r2SCAN+SOC predicts that Co2TiSc [P4/mmm, no. 123] has a magnetic moment of 1.11 μB/formula unit.
PBE predicts that MnCu2GeS4 [Pmn21, no. 31] (remark: other calculations of this phase find no net moment) has a magnetic moment of 5.00 μB/formula unit.
r2SCAN+U gives SrMn4O8 [C2/m] (remark: the magnetic order is undecided) a magnetic moment of 14.00 μB/formula unit.
r²SCAN predicts that CoIrSc6 [I4/mmm, no. 139] (remark: another spin order may be lower) has a magnetic moment of 0.59 μB/formula unit.
TASK predicts that nickel oxide (NiO) [R-3m, no. 166] has a magnetic moment of 0.00 μB/formula unit.
r²SCAN predicts that CePbOS2 [P4/nmm, no. 129] has a magnetic moment of 0.00 μB/formula unit.
r²SCAN predicts that Mn2CoGe [F-43m] has a magnetic moment of 8.96 μB/formula unit.
LDA gives Fe3Ni7 [C2/m] a magnetic moment of 12.62 μB/formula unit.
r2SCAN+rVV10 gives orthorhombic PdS2 [Pbca] a magnetic moment of 0.00 μB/formula unit.
PBE predicts that Sc4MgCaO8 [F-43m, no. 216] has a magnetic moment of 0.00 μB/formula unit.
rev-vdW-DF2 predicts that V2GaCl6 [C2/m] (remark: other calculations of this phase find no net moment) has a magnetic moment of 5.00 μB/formula unit.
r²SCAN gives AuZr3 [Pm-3m, no. 221] a magnetic moment of 0.00 μB/formula unit.
r²SCAN predicts that Ba2TeBr2 [Pnma, no. 62] has a magnetic moment of 0.00 μB/formula unit.
r²SCAN gives YCa2LiO4 [Fmmm, no. 69] a magnetic moment of 0.00 μB/formula unit.
GAM predicts that NiAgBa2Sb2 [P-6m2, no. 187] has a magnetic moment of 0.29 μB/formula unit.
r2SCAN+rVV10 gives ZrLa3Sb5 [P63/mcm, no. 193] a magnetic moment of 0.00 μB/formula unit.
r2SCAN+U gives GaCoSr2O5 [Cc, no. 9] a magnetic moment of 0.00 μB/formula unit.
SCAN predicts that Pt2Mn [Immm, no. 71] (remark: not the ground state) has a magnetic moment of 4.10 μB/formula unit.
PBE gives stannite-type CFTSe (remark: other calculations of this phase find no net moment) a magnetic moment of 3.78 μB/formula unit.
r²SCAN predicts that AlCuNi6 [P4/mmm, no. 123] has a magnetic moment of 2.9 μB/formula unit.
r²SCAN predicts that Sn2Cu2MnTi [P3m1, no. 156] has a magnetic moment of 4.60 μB/formula unit.
mBEEF gives Zr2Fe2Ir4CoNi3Ga4 [Fmm2] (remark: another spin order may be lower) a magnetic moment of 8.65 μB/formula unit.
r2SCAN+rVV10 predicts that double perovskite InBa2SbO6 has a magnetic moment of 0.00 μB/formula unit.
r²SCAN predicts that CrRbSe2O8 [P-3m1, no. 164] has a magnetic moment of 0.00 μB/formula unit.